DFT results

At the r2SCAN level, PtCoZr2 (No. 38) (remark: metallic, and in good metals electrons carry most of the heat) shows a bulk over shear modulus of 3.36, a longitudinal sound speed of 4.60 km/s, a transverse sound speed of 2.12 km/s, a mean sound speed of 2.39 km/s, a Debye temperature of 272 K and a minimum lattice thermal conductivity of 0.72 W/(m K).
At the r2SCAN level, ScHf2Ru3 (P4/mmm) (remark: metallic, and in good metals electrons carry most of the heat) shows a bulk over shear modulus of 1.98, a longitudinal sound speed of 5.21 km/s, a transverse sound speed of 2.86 km/s, a mean sound speed of 3.19 km/s, a Debye temperature of 372 K and a minimum lattice thermal conductivity of 0.93 W/(m K).
According to r²SCAN+rVV10, AlLaBa2Se5 (No. 36) has a bulk over shear modulus of 1.96, a longitudinal sound speed of 3.60 km/s, a transverse sound speed of 1.98 km/s, a mean sound speed of 2.21 km/s, a Debye temperature of 211 K and a minimum lattice thermal conductivity of 0.43 W/(m K).
According to r2SCAN, Pd5GaSe (P4/mmm) (remark: metallic, and in good metals electrons carry most of the heat) has a bulk over shear modulus of 3.61, a longitudinal sound speed of 4.45 km/s, a transverse sound speed of 2.00 km/s, a mean sound speed of 2.25 km/s, a Debye temperature of 267 K and a minimum lattice thermal conductivity of 0.75 W/(m K).
According to r2SCAN, AlTi2Zr (No. 63) (remark: metallic, and in good metals electrons carry most of the heat) has a bulk over shear modulus of 1.91, a longitudinal sound speed of 6.00 km/s, a transverse sound speed of 3.33 km/s, a mean sound speed of 3.71 km/s, a Debye temperature of 420 K and a minimum lattice thermal conductivity of 1.0 W/(m K).
According to r²SCAN+rVV10, In2ZnSeS3 (No. 10) has a bulk over shear modulus of 2.17, a longitudinal sound speed of 3.92 km/s, a transverse sound speed of 2.09 km/s, a mean sound speed of 2.34 km/s, a Debye temperature of 242 K and a minimum lattice thermal conductivity of 0.55 W/(m K).
According to r2SCAN, Al6PtPd5 (No. 71) (remark: metallic, and in good metals electrons carry most of the heat) has a bulk over shear modulus of 3.01, a longitudinal sound speed of 5.42 km/s, a transverse sound speed of 2.60 km/s, a mean sound speed of 2.92 km/s, a Debye temperature of 359 K and a minimum lattice thermal conductivity of 1.0 W/(m K).
According to r2SCAN, CsBrO3 (No. 160) has a bulk over shear modulus of 1.71, a longitudinal sound speed of 2.86 km/s, a transverse sound speed of 1.64 km/s, a mean sound speed of 1.82 km/s, a Debye temperature of 199 K and a minimum lattice thermal conductivity of 0.46 W/(m K).
According to r2SCAN, Zn12Pd3Ni (No. 123) (remark: metallic, and in good metals electrons carry most of the heat) has a bulk over shear modulus of 3.29, a longitudinal sound speed of 4.57 km/s, a transverse sound speed of 2.13 km/s, a mean sound speed of 2.39 km/s, a Debye temperature of 299 K and a minimum lattice thermal conductivity of 0.86 W/(m K).
At the r²SCAN+rVV10 level, C14H16N2S4 (No. 15) shows a bulk over shear modulus of 2.18, a longitudinal sound speed of 3.56 km/s, a transverse sound speed of 1.90 km/s, a mean sound speed of 2.12 km/s, a Debye temperature of 291 K and a minimum lattice thermal conductivity of 0.87 W/(m K).
According to r2SCAN, V5MnRu4 (P4/mmm) (remark: metallic, and in good metals electrons carry most of the heat) has a bulk over shear modulus of 1.92, a longitudinal sound speed of 6.11 km/s, a transverse sound speed of 3.39 km/s, a mean sound speed of 3.78 km/s, a Debye temperature of 474 K and a minimum lattice thermal conductivity of 1.3 W/(m K).
According to r2SCAN, NbSc3N4 (No. 65) (remark: metallic, and in good metals electrons carry most of the heat) has a bulk over shear modulus of 1.34, a longitudinal sound speed of 9.54 km/s, a transverse sound speed of 5.84 km/s, a mean sound speed of 6.45 km/s, a Debye temperature of 861 K and a minimum lattice thermal conductivity of 2.4 W/(m K).
At the r²SCAN+rVV10 level, In2GeS (I-42d) shows a bulk over shear modulus of 2.40, a longitudinal sound speed of 4.09 km/s, a transverse sound speed of 2.11 km/s, a mean sound speed of 2.37 km/s, a Debye temperature of 234 K and a minimum lattice thermal conductivity of 0.51 W/(m K).
At the r2SCAN level, Ti2La3N6 (No. 139) (remark: metallic, and in good metals electrons carry most of the heat) shows a bulk over shear modulus of 2.09, a longitudinal sound speed of 6.56 km/s, a transverse sound speed of 3.55 km/s, a mean sound speed of 3.96 km/s, a Debye temperature of 483 K and a minimum lattice thermal conductivity of 1.3 W/(m K).
According to r²SCAN+U, NiAgF6 (No. 148) has a bulk over shear modulus of 1.37, a longitudinal sound speed of 3.92 km/s, a transverse sound speed of 2.38 km/s, a mean sound speed of 2.63 km/s, a Debye temperature of 340 K and a minimum lattice thermal conductivity of 0.91 W/(m K).
At the r2SCAN level, ScY4P5 (No. 87) (remark: metallic, and in good metals electrons carry most of the heat) shows a bulk over shear modulus of 1.43, a longitudinal sound speed of 6.52 km/s, a transverse sound speed of 3.92 km/s, a mean sound speed of 4.34 km/s, a Debye temperature of 460 K and a minimum lattice thermal conductivity of 1.0 W/(m K).